According to r²SCAN, monoclinic C3GaTi6 (P2_1/m) has a unit cell volume (Z = 2) of 262.8 Å³ and a volume per atom of 13.14 Å³. At the r²SCAN+rVV10 level, rhombohedral Ca2O8Pt3 (R-3m) shows a unit cell volume (hexagonal axes, Z = 3) of 509.7 Å³. At the GGA-PBEsol level, SrHgO2 (R-3m) shows a unit cell volume (hexagonal axes) of 238.6 Å³ and a number of formula units Z of 3. According to HSEsol, hexagonal Fe12O19Sr (P6_3/mmc) has a unit cell volume of 671.4 Å³, a number of formula units Z of 2 and a volume per atom of 10.49 Å³.